First-principles data

| compound | symmetry | case | expt. | functional | result |
|---|---|---|---|---|---|
| Cr2 Fe1 N1 O10 | No. 12 | - | - | r2SCAN+U+rVV10 | Neel temperature 9.1 K; mean field temperature 24 K; Curie Weiss temperature -30 K; magnon bandwidth 2.8 meV; fastest magnon speed 1.8 km/s |
| Br6 Hg1 Rb2 Sn1 | No. 148 | - | - | r2SCAN+rVV10 | volume 34.8 Å³ per atom |
| Si4 Ta1 Zr5 | No. 83 | - | - | r2SCAN meta-GGA | vibrational free energy (50 K) 43 meV/atom; vibrational free energy (100 K) 41 meV/atom; vibrational free energy (200 K) 28 meV/atom; vibrational free energy (298 K) 6 meV/atom; vibrational free energy (600 K) -104 meV/atom; vibrational free energy (1000 K) -307 meV/atom |
| Br1 Ca1 H1 O1 | No. 186 | - | - | HSE06 hybrid DFT | theoretical least direct gap 5.87 eV; theoretical band gap with spin-orbit coupling 5.69 eV |
| ordered Sr0.5Ca0.5N2 | No. 5 | at 4 GPa | - | optB88-vdW | theoretical band gap 0.00 eV |
| fluorite EuF2 | - | - | a = 5.808 Å (fluorite type (C1)) | BEEF-vdW | lattice constant a 5.956 Å |
| F6 Ir1 Tl1 | No. 148 | - | - | r2SCAN meta-GGA | formation energy -1.84 eV per atom |
| Cu1 Sb1 Sr1 Te3 | No. 11 | - | - | HSE06 + SOC | undoped conductivity over relaxation time (best conducting, 600 K) 0.0043 ×10¹⁸ per Ω m s; undoped conductivity over relaxation time (best conducting, 900 K) 0.11 ×10¹⁸ per Ω m s; undoped conductivity over relaxation time (second, 600 K) 0.00093 ×10¹⁸ per Ω m s; undoped conductivity over relaxation time (second, 900 K) 0.024 ×10¹⁸ per Ω m s; undoped conductivity over relaxation time (third, 600 K) 0.00017 ×10¹⁸ per Ω m s; undoped conductivity over relaxation time (third, 900 K) 0.0049 ×10¹⁸ per Ω m s |